{"formula": "CuInZrS3", "sg": "#63", "case": "electron carriers", "xc": "r2SCAN + spin-orbit coupling", "remark": "The undoped crystal's own electrons and holes change the coefficient by 10 μV/K or more up to 10¹⁸ per cm³ at 600 K and up to 10¹⁹ at 900 K, and the second set's often at heavier doping and lower temperature too. Those values hang on the gap, and on giving electrons and holes the same relaxation time. r2SCAN usually makes a gap too narrow. HSE06 gives these bands a gap of 1.14 eV", "peak thermoelectric power factor per relaxation time at 300 K [×10¹⁰ W/(m K² s)]": 17, "peak thermoelectric power factor per relaxation time at 600 K [×10¹⁰ W/(m K² s)]": 34, "peak thermoelectric power factor per relaxation time at 900 K [×10¹⁰ W/(m K² s)]": 50}
{"formula": "Bi3Te2S", "sg": "P-3m1", "case": "Pb substituting for Bi (next to 6 Te), 1 in 18", "xc": "r2SCAN+D3(BJ)", "cell parameter a [angstrom]": 4.311, "cell parameter along the c axis [angstrom]": 23.87, "average of the 6 shortest interatomic distances from the doping site [angstrom]": 3.194, "volume change per atom [%]": -0.221}
{"formula": "Mg5Pd10Si16", "sg": "#216", "case": "hole-type charge carriers", "xc": "HSE06 + spin-orbit coupling", "peak thermoelectric power factor per relaxation time at 300 K [×10¹⁰ W/(m K² s)]": 8.0, "peak thermoelectric power factor per relaxation time at 600 K [×10¹⁰ W/(m K² s)]": 0.050}
{"formula": "CsAuCl4", "sg": "#15", "case": "electron carriers", "xc": "r2SCAN + spin-orbit coupling", "peak thermoelectric power factor per relaxation time at 300 K [×10¹⁰ W/(m K² s)]": 14}